DFT results

MgNiCuSn (F-43m); DFT-r2SCAN; E_hull: 77 meV per atom; crystal binding energy relative to isolated atoms: 3.52 eV per atom; total density of states (TDOS) at E_F: 0.28 per eV per atom; bare Sommerfeld coefficient: 2.64 mJ/(mol K²); crystal density: 7.37 g/cm^3; ΔE_f with SOC: -0.138 eV per atom
Mo2NiP3 (C2/m); DFT-r2SCAN; E_hull: 74 meV per atom; crystal binding energy relative to isolated atoms: 4.93 eV per atom; total density of states (TDOS) at E_F: 0.46 per eV per atom; bare Sommerfeld coefficient: 6.48 mJ/(mol K²); crystal density: 6.79 g/cm^3
Y2Ni3Ge4 (Cmce); DFT-r2SCAN; E_hull: 103 meV per atom; crystal binding energy relative to isolated atoms: 4.82 eV per atom; total density of states (TDOS) at E_F: 0.51 per eV per atom; bare Sommerfeld coefficient: 10.80 mJ/(mol K²); crystal density: 7.42 g/cm^3
NiCoS4 (P2/m); r2SCAN+rVV10; E_hull: 97 meV per atom; crystal binding energy relative to isolated atoms: 4.09 eV per atom; total density of states (TDOS) at E_F: 0.26 per eV per atom; bare Sommerfeld coefficient: 3.72 mJ/(mol K²); crystal density: 4.51 g/cm^3
Ba2Mg2Al15 (R-3m); DFT-r2SCAN; E_hull: 29 meV per atom; crystal binding energy relative to isolated atoms: 3.35 eV per atom; total density of states (TDOS) at E_F: 0.36 per eV per atom; bare Sommerfeld coefficient: 16.1 mJ/(mol K²); crystal density: 3.17 g/cm^3
MnIrGe2 (Pmmn); DFT-r2SCAN; E_hull: 147 meV per atom; crystal binding energy relative to isolated atoms: 4.70 eV per atom; total density of states (TDOS) at E_F: 0.38 per eV per atom; bare Sommerfeld coefficient: 3.56 mJ/(mol K²); crystal density: 11.04 g/cm^3; ΔE_f with SOC: -0.157 eV per atom
Ca2Zn3Al (Cm); DFT-r2SCAN; E_hull: 0.0 meV per atom; crystal binding energy relative to isolated atoms: 2.36 eV per atom; total density of states (TDOS) at E_F: 0.38 per eV per atom; bare Sommerfeld coefficient: 5.40 mJ/(mol K²); crystal density: 3.97 g/cm^3
PdInSn2 (P2_1/m); DFT-r2SCAN; E_hull: 135 meV per atom; crystal binding energy relative to isolated atoms: 3.45 eV per atom; total density of states (TDOS) at E_F: 0.41 per eV per atom; bare Sommerfeld coefficient: 3.84 mJ/(mol K²); crystal density: 8.32 g/cm^3; ΔE_f with SOC: -0.189 eV per atom